Simulation summary

Q: What does PBEsol give for α-CV₂ (at 2.5 GPa)?
A: The reflectivity at 589 nm is 58.11 %, the real part of the complex refractive index at 589 nm is 3.646, the Im(ñ) at 589 nm is 3.637, the real part of the complex refractive index at 193 nm is 1.890 and the Im(ñ) at 193 nm is 2.882.